DFT results

formula & space group & system & theory & remark & result \\
\hline
orthorhombic CaF$_2$ & - & $\mathrm{Cl_{F}}$ center, site 4c at 0.48 0.25 0.84 & r2SCAN with HSE06 band edges & further charges may be stable & triple donor level (3+/2+) above E$_v$ 0.18 eV; triple donor level (3+/2+) below E$_c$ 9.84 eV; double donor level (2+/+) above E$_v$ 1.44 eV; double donor level (2+/+) below E$_c$ 8.58 eV; donor level (+/0) above E$_v$ 1.65 eV; donor level (+/0) below E$_c$ 8.37 eV \\
Nb$_{14}$WIn & P4/mmm, no. 123 & - & r2SCAN & - & plasma frequency 4.85 eV; RMS Fermi velocity 3.73 ×10⁵ m/s; ρ$_0$ × λ 8.68 ×10⁻¹⁶ Ω m²; ħω_p,min 4.80 eV; largest principal value of ω$_p$ 4.95 eV; ρλ product along the best axis 8.20 ×10⁻¹⁶ Ω m² \\
Li2VF6 & P42/mnm & - & r2SCAN+U & - & modulus of elasticity in shear 33.9 GPa; tensile modulus 84.9 GPa; transverse contraction ratio 0.25; calculated density 3.19 g/cm3; K 57.3 GPa; universal anisotropy index A^U 0.27 \\
Ca$_3$AuIn$_3$Ge$_2$ & P31m, no. 157 & $\mathrm{V_{Ge}}^{0}$ center, 27-atom cell, from the pure elements & AM05 & doubtful: it includes the strain energy of another functional's geometry & formation energy E$_f$ 1.26 eV \\
Mg$_2$MnIn$_3$S$_8$ & C2/m, no. 12 & at 600 K & r2SCAN & - & median MFP of heat-carrying phonons 39 nm; v$_{median}$ of heat-carrying phonons 2.9 km/s; median τ$_{ph}$ (heat carriers) 11 ps \\
ZrTaC & P3m1 & - & r2SCAN & - & per-atom electron population of the occupied Zr(4d) states 2.9; E$_F$-referenced center of mass of the occupied Zr 4d partial DOS -2.30 eV; per-atom electron population of the occupied Ta(5d) states 3.8; E$_F$-referenced center of mass of the occupied Ta 5d partial DOS -2.56 eV; per-atom electron population of the occupied C(2p) states 3.3; E$_F$-referenced center of mass of the occupied C 2p partial DOS -3.94 eV \\
Sr$_3$SnH$_2$ & Cmcm, no. 63 & - & r2SCAN+rVV10 & - & effective electron mass in the c direction 0.13 mₑ; electron effective mass along [010] 0.53 mₑ; electron effective mass along a 0.57 mₑ \\
K$_5$BiO$_5$ & C2/c, no. 15 & - & r2SCAN & - & ΔE$_{hull}$ 0.0 meV atom⁻¹; cohesive energy per atom 3.31 eV per atom; calculated density 3.74 g/cm3; E$_{form}$ (SOC) -1.384 eV per atom \\
MgPt$_3$O$_6$ & Cmmm, no. 65 & $\mathrm{V_{Pt}}$ center, site 2b at 0.5 0 0 & r2SCAN with HSE06 band edges & further charges may be stable & acceptor level (0/-) above E$_v$ 0.06 eV; acceptor level (0/-) below E$_c$ 1.28 eV; double acceptor level (-/2-) above E$_v$ 0.23 eV; double acceptor level (-/2-) below E$_c$ 1.10 eV \\
Al$_6$Te$_2$Se$_3$S & P3m1, no. 156 & - & rev-vdW-DF2 & - & average electron effective mass 0.41 mₑ \\
Hf$_3$TaN & Pm$\bar{3}$m, no. 221 & - & HSE06 & - & softest optical mode frequency at q = 0 (negative if unstable) 109.2 cm^-1 \\
Pm-3m ScPt3(111) on P63/mmc BN(0001) & - & - & r2SCAN+rVV10 & - & d$_{min}$ (film–substrate) 2.94 angstrom; interface dipole (ID) 1.05 eV \\
BaSi$_2$ & P6/mmm, no. 191 & +0.5% uniaxial strain along [11-20] & PBEsol & - & softest optical mode frequency at q = 0 (negative if unstable) -78.95 cm^-1 \\
Cs2Ag2SeS & P21/m & - & r2SCAN+rVV10 & - & ΔE$_{hull}$ 28 meV atom⁻¹; cohesive energy per atom 3.06 eV per atom; calculated density 4.09 g/cm3 \\
ScCuGe & P-62m & electrons & r2SCAN with spin–orbit coupling & The undoped crystal's own electrons and holes change the coefficient by 10 μV/K or more up to 10²¹ per cm³ at 300 K, up to 10²¹ at 600 K and up to 10²¹ at 900 K, and the second set's often at heavier doping and lower temperature too. Those values hang on the overlap, and on giving electrons and holes the same relaxation time. r2SCAN can close a real gap. HSE06 gives these bands no gap & S (300 K, doping 1e+18 cm⁻³) -13 uV/K; S (300 K, doping 1e+19 cm⁻³) -13 uV/K; S (300 K, doping 1e+20 cm⁻³) -12 uV/K; S (300 K, doping 1e+21 cm⁻³) -4 uV/K \\
chalcopyrite InAlAs$_2$ & I$\bar{4}$2d, no. 122 & - & r2SCAN & - & net magnetic moment μ 0.00 Bohr magnetons per atom \\